compound	space group	case	method	remark	result
Ag2GeS3	Cmc21	-	evGW0@r²SCAN	-	median energy of the optical transitions 6.242 eV
ZnCdSi2As4	I-4	-	PBEsol+D3	-	electron effective mass 0.08 m_e
Fr2CuBrCl6	I4/mmm	-	r²SCAN+rVV10	-	energy above hull 0.0 meV/atom; density 4.44 g/cm³; formation energy with spin-orbit coupling -1.283 eV/atom
Mn3Al2B2	Cmmm	-	r2SCAN meta-GGA	-	magnetic moment 0.00 μB/atom
Mg6In5Al	Immm	-	r2SCAN meta-GGA	-	plasma frequency 8.61 eV; rms Fermi velocity 13.1 ×10⁵ m/s; resistivity times mean free path 9.12 ×10⁻¹⁶ Ω m²; lowest plasma frequency 8.04 eV; highest plasma frequency 8.94 eV; resistivity times mean free path along best axis 8.54 ×10⁻¹⁶ Ω m²
Sc2CBr	R-3m	-	r2SCAN meta-GGA	-	volume 17.1 Å³/atom
ordered YTe0.5Se0.5	R3m	-	DFT-LDA	doubtful	mean Fermi velocity 2.867 10⁵ m/s
Ti2TaNbC4(110) surface	P4mm	11.0 Å slab	r2SCAN meta-GGA	-	density of states within about 0.2 eV of the Fermi level 0.286 states/eV per atom
NaCaMnO4	Cmcm	-	r²SCAN+U	-	density 3.18 g/cm³; energy above competing phases 36 meV/atom
ScAuGa	Pnma	-	r2SCAN meta-GGA	-	interband ε2 (3 eV) 12; interband ε2 (5 eV) 9.5
NiCo2F6	P42/mnm	temp. 600 K	r²SCAN+U	-	median free path (heat carriers) 9.3 nm; median speed (heat carriers) 3.0 km/s; median lifetime (heat carriers) 2.7 ps
zirconium tritelluride	P4/mmm	-	SCAN+rVV10	doubtful	density of states within about 0.2 eV of the Fermi level 0.914 states/eV per atom; mean Fermi velocity 4.559 10⁵ m/s